Computed values

- In2TeSe2 (space group I41md, no. 109): r²SCAN+rVV10 heat capacity at constant volume (50 K) 57.0 J/(mol K), heat capacity at constant volume (100 K) 93.0 J/(mol K), heat capacity at constant volume (200 K) 114.5 J/(mol K), heat capacity at constant volume (298 K) 120.0 J/(mol K), heat capacity at constant volume (600 K) 123.5 J/(mol K), heat capacity at constant volume (1000 K) 124.5 J/(mol K)
- Na3TiCl6 (space group P21/c, no. 14): r²SCAN+U heat capacity at constant volume (50 K) 86 J/(mol K), heat capacity at constant volume (100 K) 167 J/(mol K), heat capacity at constant volume (200 K) 221 J/(mol K), heat capacity at constant volume (298 K) 236 J/(mol K), heat capacity at constant volume (600 K) 246 J/(mol K), heat capacity at constant volume (1000 K) 248 J/(mol K)
- CuVO4 (space group Imma, no. 74): r²SCAN+rVV10 heat capacity at constant volume (50 K) 13.2 J/(mol K), heat capacity at constant volume (100 K) 41.4 J/(mol K), heat capacity at constant volume (200 K) 83.4 J/(mol K), heat capacity at constant volume (298 K) 107.4 J/(mol K), heat capacity at constant volume (600 K) 135.6 J/(mol K), heat capacity at constant volume (1000 K) 144.0 J/(mol K)
- CaGa4O7 (space group Pmn21, no. 31): r2SCAN heat capacity at constant volume (50 K) 46 J/(mol K), heat capacity at constant volume (100 K) 104 J/(mol K), heat capacity at constant volume (200 K) 179 J/(mol K), heat capacity at constant volume (298 K) 223 J/(mol K), heat capacity at constant volume (600 K) 275 J/(mol K), heat capacity at constant volume (1000 K) 290 J/(mol K)
- PbFCl-type LaOCl: r2SCAN heat capacity at constant volume (50 K) 17.1 J/(mol K), heat capacity at constant volume (100 K) 39.6 J/(mol K), heat capacity at constant volume (200 K) 59.4 J/(mol K), heat capacity at constant volume (298 K) 66.6 J/(mol K), heat capacity at constant volume (600 K) 72.6 J/(mol K), heat capacity at constant volume (1000 K) 74.1 J/(mol K)
- CuBC4N4 (space group P-43m, no. 215): r2SCAN heat capacity at constant volume (50 K) 37 J/(mol K), heat capacity at constant volume (100 K) 80 J/(mol K), heat capacity at constant volume (200 K) 135 J/(mol K), heat capacity at constant volume (298 K) 164 J/(mol K), heat capacity at constant volume (600 K) 202 J/(mol K), heat capacity at constant volume (1000 K) 223 J/(mol K)
- CuMg2InS4 (space group I-42m, no. 121): r2SCAN heat capacity at constant volume (50 K) 48.0 J/(mol K), heat capacity at constant volume (100 K) 100.0 J/(mol K), heat capacity at constant volume (200 K) 158.4 J/(mol K), heat capacity at constant volume (298 K) 178.4 J/(mol K), heat capacity at constant volume (600 K) 193.6 J/(mol K), heat capacity at constant volume (1000 K) 197.6 J/(mol K)
- Sr6AlIr2O12 (space group C2/m, no. 12): r2SCAN heat capacity at constant volume (50 K) 80 J/(mol K), heat capacity at constant volume (100 K) 210 J/(mol K), heat capacity at constant volume (200 K) 361 J/(mol K), heat capacity at constant volume (298 K) 430 J/(mol K), heat capacity at constant volume (600 K) 496 J/(mol K), heat capacity at constant volume (1000 K) 512 J/(mol K)
- ScTaO4 (space group P21/c, no. 14): r2SCAN heat capacity at constant volume (50 K) 14.4 J/(mol K), heat capacity at constant volume (100 K) 42.6 J/(mol K), heat capacity at constant volume (200 K) 88.2 J/(mol K), heat capacity at constant volume (298 K) 112.8 J/(mol K), heat capacity at constant volume (600 K) 138.0 J/(mol K), heat capacity at constant volume (1000 K) 145.2 J/(mol K)
- BaMn2(P2O7)2 (space group P-1, no. 2): r²SCAN+U heat capacity at constant volume (50 K) 52 J/(mol K), heat capacity at constant volume (100 K) 136 J/(mol K), heat capacity at constant volume (200 K) 260 J/(mol K), heat capacity at constant volume (298 K) 338 J/(mol K), heat capacity at constant volume (600 K) 449 J/(mol K), heat capacity at constant volume (1000 K) 494 J/(mol K)
- ordered Cd0.5Zn0.5Se0.5S0.5 (space group P3m1, no. 156): r2SCAN heat capacity at constant volume (50 K) 17.2 J/(mol K), heat capacity at constant volume (100 K) 32.0 J/(mol K), heat capacity at constant volume (200 K) 43.4 J/(mol K), heat capacity at constant volume (298 K) 46.8 J/(mol K), heat capacity at constant volume (600 K) 49.0 J/(mol K), heat capacity at constant volume (1000 K) 49.6 J/(mol K)
- CaV2O6 (space group C2/m): r2SCAN heat capacity at constant volume (50 K) 27.9 J/(mol K), heat capacity at constant volume (100 K) 71.1 J/(mol K), heat capacity at constant volume (200 K) 131.4 J/(mol K), heat capacity at constant volume (298 K) 162.9 J/(mol K), heat capacity at constant volume (600 K) 202.5 J/(mol K), heat capacity at constant volume (1000 K) 216.0 J/(mol K); vs measured: heat capacity = 166.8 J/(mol K) (single crystal, 298 K)
- NaHgF3 (space group P213, no. 198): r2SCAN heat capacity at constant volume (50 K) 32.0 J/(mol K), heat capacity at constant volume (100 K) 69.5 J/(mol K), heat capacity at constant volume (200 K) 103.5 J/(mol K), heat capacity at constant volume (298 K) 114.0 J/(mol K), heat capacity at constant volume (600 K) 122.0 J/(mol K), heat capacity at constant volume (1000 K) 123.5 J/(mol K)
- MnTiVSe4 (space group Cm): r2SCAN heat capacity at constant volume (50 K) 49.0 J/(mol K), heat capacity at constant volume (100 K) 112.0 J/(mol K), heat capacity at constant volume (200 K) 154.0 J/(mol K), heat capacity at constant volume (298 K) 164.5 J/(mol K), heat capacity at constant volume (600 K) 172.2 J/(mol K), heat capacity at constant volume (1000 K) 173.6 J/(mol K)
- K2PtAs2 (space group Cmcm, no. 63): r²SCAN+rVV10 heat capacity at constant volume (50 K) 58.0 J/(mol K), heat capacity at constant volume (100 K) 95.5 J/(mol K), heat capacity at constant volume (200 K) 115.5 J/(mol K), heat capacity at constant volume (298 K) 120.5 J/(mol K), heat capacity at constant volume (600 K) 123.5 J/(mol K), heat capacity at constant volume (1000 K) 124.5 J/(mol K)
- CaMg6VO8 (space group P4/mmm, no. 123): r²SCAN+U heat capacity at constant volume (50 K) 13 J/(mol K), heat capacity at constant volume (100 K) 86 J/(mol K), heat capacity at constant volume (200 K) 234 J/(mol K), heat capacity at constant volume (298 K) 306 J/(mol K), heat capacity at constant volume (600 K) 371 J/(mol K), heat capacity at constant volume (1000 K) 389 J/(mol K)
- NaHSeO4 (space group P21/c, no. 14): r2SCAN heat capacity at constant volume (50 K) 28.0 J/(mol K), heat capacity at constant volume (100 K) 59.5 J/(mol K), heat capacity at constant volume (200 K) 95.9 J/(mol K), heat capacity at constant volume (298 K) 116.9 J/(mol K), heat capacity at constant volume (600 K) 147.0 J/(mol K), heat capacity at constant volume (1000 K) 160.3 J/(mol K)
- CuPtGaO4 (space group Imma, no. 74): r2SCAN heat capacity at constant volume (50 K) 23.8 J/(mol K), heat capacity at constant volume (100 K) 54.6 J/(mol K), heat capacity at constant volume (200 K) 105.0 J/(mol K), heat capacity at constant volume (298 K) 134.4 J/(mol K), heat capacity at constant volume (600 K) 162.4 J/(mol K), heat capacity at constant volume (1000 K) 170.1 J/(mol K)
- CdZnS2 (space group Cm): r2SCAN heat capacity at constant volume (50 K) 29.6 J/(mol K), heat capacity at constant volume (100 K) 56.0 J/(mol K), heat capacity at constant volume (200 K) 82.8 J/(mol K), heat capacity at constant volume (298 K) 91.6 J/(mol K), heat capacity at constant volume (600 K) 97.6 J/(mol K), heat capacity at constant volume (1000 K) 98.8 J/(mol K)
- rock-salt CsF (space group Fm-3m): r2SCAN heat capacity at constant volume (50 K) 26.4 J/(mol K), heat capacity at constant volume (100 K) 40.4 J/(mol K), heat capacity at constant volume (200 K) 47.0 J/(mol K), heat capacity at constant volume (298 K) 48.6 J/(mol K), heat capacity at constant volume (600 K) 49.6 J/(mol K), heat capacity at constant volume (1000 K) 49.8 J/(mol K); vs measured: heat capacity = 50.66 J/(mol K) (B1, 298 K)
- 1T-ZrSe2 (space group P-3m1, no. 164): r²SCAN+rVV10 heat capacity at constant volume (50 K) 24.6 J/(mol K), heat capacity at constant volume (100 K) 51.3 J/(mol K), heat capacity at constant volume (200 K) 67.2 J/(mol K), heat capacity at constant volume (298 K) 71.4 J/(mol K), heat capacity at constant volume (600 K) 73.8 J/(mol K), heat capacity at constant volume (1000 K) 74.4 J/(mol K)
- AgBiSe3 (space group Cmcm, no. 63): r²SCAN+rVV10 heat capacity at constant volume (50 K) 72.0 J/(mol K), heat capacity at constant volume (100 K) 103.5 J/(mol K), heat capacity at constant volume (200 K) 118.5 J/(mol K), heat capacity at constant volume (298 K) 121.5 J/(mol K), heat capacity at constant volume (600 K) 124.0 J/(mol K), heat capacity at constant volume (1000 K) 124.5 J/(mol K)
- Nb7Co6 (space group R-3m, no. 166): r2SCAN heat capacity at constant volume (50 K) 69 J/(mol K), heat capacity at constant volume (100 K) 191 J/(mol K), heat capacity at constant volume (200 K) 280 J/(mol K), heat capacity at constant volume (298 K) 303 J/(mol K), heat capacity at constant volume (600 K) 318 J/(mol K), heat capacity at constant volume (1000 K) 322 J/(mol K)
- MgZn2Te3 (space group Cc): r²SCAN+rVV10 heat capacity at constant volume (50 K) 60.6 J/(mol K), heat capacity at constant volume (100 K) 106.2 J/(mol K), heat capacity at constant volume (200 K) 135.6 J/(mol K), heat capacity at constant volume (298 K) 142.8 J/(mol K), heat capacity at constant volume (600 K) 148.2 J/(mol K), heat capacity at constant volume (1000 K) 148.8 J/(mol K)